Calculated properties

GeSeS in P2₁/c, no. 14, sulfur-on-germanium antisite (SGe), in the growth that favours it most by r²SCAN+rVV10 with HSE06 band edges (remark: further charges may be stable) => energy of formation for net charge +2 with the electron chemical potential at the VBM 0.54 eV, energy of formation for net charge +1 with the electron chemical potential at the VBM 1.29 eV, energy of formation for net charge 0 with the electron chemical potential at the VBM 2.05 eV
barium tetrafluoroborate (Ba(BF₄)₂) in C2/m, no. 12, potassium incorporated on the barium sublattice (KBa), in the growth that favours it most by r²SCAN with HSE06 band edges (remark: further charges may be stable) => energy of formation for net charge 0 with the electron chemical potential at the VBM 0.42 eV, energy of formation for net charge -1 with the electron chemical potential at the VBM 3.27 eV
hexagonal tungsten bronze-type aluminum fluoride, holmium incorporated on the aluminum sublattice (HoAl), site 8d at 0.25 0.25 0, in the growth that favours it most by r²SCAN with HSE06 band edges => energy of formation for net charge -1 with the electron chemical potential at the VBM 12.31 eV, energy of formation for net charge -2 with the electron chemical potential at the VBM 22.39 eV
terbium tantalate (TbTaO₄) in C2/c, no. 15, cobalt incorporated on the tantalum sublattice (CoTa), in the growth that favours it most by r²SCAN with HSE06 band edges => energy of formation for net charge -3 with the electron chemical potential at the VBM 9.97 eV, energy of formation for net charge -4 with the electron chemical potential at the VBM 15.76 eV
CsPrS₂ in R3̄m, no. 166, holmium incorporated on the praseodymium sublattice (HoPr), in the growth that favours it most by r²SCAN+rVV10 with HSE06 band edges => energy of formation for net charge +2 with the electron chemical potential at the VBM -0.11 eV, energy of formation for net charge +1 with the electron chemical potential at the VBM -0.06 eV, energy of formation for net charge 0 with the electron chemical potential at the VBM 0.16 eV
zinc telluride (ZnTe) in P6₃mc, no. 186, iodine incorporated on the tellurium sublattice (ITe), site 2b at 1/3 2/3 0.84, in the growth that favours it most by r²SCAN+rVV10 with HSE06 band edges (remark: further charges may be stable) => energy of formation for net charge +1 with the electron chemical potential at the VBM -0.42 eV, energy of formation for net charge -1 with the electron chemical potential at the VBM 4.07 eV
BaLa₂ZnO₅ in I4/mcm, no. 140, barium vacancy (VBa), in the growth that favours it most by r²SCAN with HSE06 band edges (remark: further charges may be stable) => energy of formation for net charge +2 with the electron chemical potential at the VBM 3.39 eV, energy of formation for net charge 0 with the electron chemical potential at the VBM 4.17 eV, energy of formation for net charge -1 with the electron chemical potential at the VBM 4.32 eV, energy of formation for net charge -2 with the electron chemical potential at the VBM 4.94 eV
C₁₂H₁₈Br₄ in Cc, no. 9, hydrogen vacancy (VH), site 4a at 0.39 0.4 0.06, in equilibrium with the phases into which the crystal would decompose by r²SCAN+rVV10 with HSE06 band edges (remark: further charges may be stable) => energy of formation for net charge +1 with the electron chemical potential at the VBM 0.26 eV, energy of formation for net charge 0 with the electron chemical potential at the VBM 1.14 eV, energy of formation for net charge -1 with the electron chemical potential at the VBM 4.26 eV
2-manganese tetraphosphide in P1̄, no. 2, manganese vacancy (VMn), in the growth that favours it most by r²SCAN with HSE06 band edges (remark: further charges may be stable) => energy of formation for net charge 0 with the electron chemical potential at the VBM 2.62 eV, energy of formation for net charge -1 with the electron chemical potential at the VBM 2.65 eV, energy of formation for net charge -2 with the electron chemical potential at the VBM 3.69 eV
wolframite-type magnesium molybdate in P2/c, no. 13, molybdenum-on-magnesium antisite (MoMg), in the growth that favours it most by r²SCAN with HSE06 band edges => energy of formation for net charge +3 with the electron chemical potential at the VBM -7.33 eV, energy of formation for net charge +2 with the electron chemical potential at the VBM -5.00 eV, energy of formation for net charge +1 with the electron chemical potential at the VBM -2.15 eV, energy of formation for net charge 0 with the electron chemical potential at the VBM 1.72 eV
ordered ZnTe₀.₅Se₀.₅ in I4̄2d, no. 122, dysprosium incorporated on the zinc sublattice (DyZn), in the growth that favours it most by r²SCAN+rVV10 with HSE06 band edges (remark: further charges may be stable) => energy of formation for net charge +1 with the electron chemical potential at the VBM 0.49 eV, energy of formation for net charge -1 with the electron chemical potential at the VBM 4.83 eV, energy of formation for net charge -2 with the electron chemical potential at the VBM 7.79 eV
β-gallium oxide in C2/m, no. 12, erbium incorporated on the gallium sublattice (ErGa), site 4i at 0.34 0 0.19, in the growth that favours it most by r²SCAN with HSE06 band edges => energy of formation for net charge 0 with the electron chemical potential at the VBM 1.25 eV
magnesium orthoborate (Mg₃(BO₃)₂) in Pnnm, no. 58, interstitial hydrogen (Hᵢ), in the growth that favours it most by r²SCAN with HSE06 band edges => energy of formation for net charge +1 with the electron chemical potential at the VBM -1.63 eV, energy of formation for net charge -1 with the electron chemical potential at the VBM 7.32 eV
ilmenite-type ZnTiO3 in R-3, Al on Ti's site, in the growth that favours it most by r²SCAN with HSE06 band edges => energy of formation for net charge +1 with the electron chemical potential at the VBM 1.40 eV, energy of formation for net charge 0 with the electron chemical potential at the VBM 2.18 eV, energy of formation for net charge -1 with the electron chemical potential at the VBM 3.01 eV
ordered Mg₀.₂₅Cd₀.₇₅Te in Amm2, no. 38, lithium incorporated on the magnesium sublattice (LiMg), in the growth that favours it most by r²SCAN+rVV10 with HSE06 band edges => energy of formation for net charge +1 with the electron chemical potential at the VBM 1.31 eV, energy of formation for net charge 0 with the electron chemical potential at the VBM 1.09 eV, energy of formation for net charge -1 with the electron chemical potential at the VBM 1.16 eV
NaCuZrS₃ in Cmcm, no. 63, copper-on-zirconium antisite (CuZr), in the growth that favours it most by r²SCAN with HSE06 band edges => energy of formation for net charge -2 with the electron chemical potential at the VBM 2.67 eV, energy of formation for net charge -3 with the electron chemical potential at the VBM 3.48 eV
C10H14Cu2I2N4Se2 in P21/c, I vacancy, in equilibrium with the phases into which the crystal would decompose by r²SCAN+rVV10 with HSE06 band edges => energy of formation for net charge +1 with the electron chemical potential at the VBM 0.03 eV, energy of formation for net charge 0 with the electron chemical potential at the VBM 2.03 eV, energy of formation for net charge -1 with the electron chemical potential at the VBM 4.51 eV
SrCF in C2/m, no. 12, chlorine incorporated on the fluorine sublattice (ClF), in the growth that favours it most by r²SCAN with HSE06 band edges => energy of formation for net charge 0 with the electron chemical potential at the VBM 1.12 eV, energy of formation for net charge -1 with the electron chemical potential at the VBM 6.26 eV, energy of formation for net charge -2 with the electron chemical potential at the VBM 11.69 eV
barium hexafluorohafnate (BaHfF₆) in Cmme, no. 67, interstitial fluorine (Fᵢ), in the growth that favours it most by r²SCAN with HSE06 band edges => energy of formation for net charge 0 with the electron chemical potential at the VBM 1.76 eV, energy of formation for net charge -1 with the electron chemical potential at the VBM 4.19 eV
ZnZrNb2O8 in P2, N on O's site, site 2e at 0.28 0.8 0.81, in the growth that favours it most by r²SCAN with HSE06 band edges (remark: further charges may be stable) => energy of formation for net charge +3 with the electron chemical potential at the VBM -3.01 eV, energy of formation for net charge +2 with the electron chemical potential at the VBM -1.16 eV, energy of formation for net charge +1 with the electron chemical potential at the VBM 0.58 eV, energy of formation for net charge 0 with the electron chemical potential at the VBM 2.48 eV, energy of formation for net charge -1 with the electron chemical potential at the VBM 4.54 eV
CuMg₂InS₄ in I4̄2m, no. 121, magnesium vacancy (VMg), in the growth that favours it most by r²SCAN with HSE06 band edges (remark: further charges may be stable) => energy of formation for net charge +2 with the electron chemical potential at the VBM 2.44 eV, energy of formation for net charge 0 with the electron chemical potential at the VBM 2.32 eV, energy of formation for net charge -1 with the electron chemical potential at the VBM 2.52 eV, energy of formation for net charge -2 with the electron chemical potential at the VBM 4.04 eV
anti-Ruddlesden–Popper Ca₄Bi₂O, nitrogen incorporated on the oxygen sublattice (NO), in the growth that favours it most by r²SCAN+rVV10 with HSE06 band edges => energy of formation for net charge 0 with the electron chemical potential at the VBM 0.30 eV, energy of formation for net charge -1 with the electron chemical potential at the VBM 0.31 eV
copper aluminum ditelluride (CuAlTe₂) in I4̄2d, no. 122, vanadium incorporated on the copper sublattice, in the growth that favours it most by r²SCAN+rVV10 with HSE06 band edges => energy of formation for net charge +2 with the electron chemical potential at the VBM 0.66 eV, energy of formation for net charge +1 with the electron chemical potential at the VBM 0.76 eV, energy of formation for net charge 0 with the electron chemical potential at the VBM 2.00 eV, energy of formation for net charge -1 with the electron chemical potential at the VBM 3.96 eV, energy of formation for net charge -3 with the electron chemical potential at the VBM 8.14 eV, energy of formation for net charge -4 with the electron chemical potential at the VBM 10.81 eV
cesium oxalate (Cs₂C₂O₄) in P2₁/c, no. 14, fluorine incorporated on the oxygen sublattice (FO), site 4e at 0.5 0.15 0.77, in the growth that favours it most by r²SCAN with HSE06 band edges (remark: further charges may be stable) => energy of formation for net charge +1 with the electron chemical potential at the VBM -0.36 eV, energy of formation for net charge 0 with the electron chemical potential at the VBM 2.27 eV, energy of formation for net charge -1 with the electron chemical potential at the VBM 5.97 eV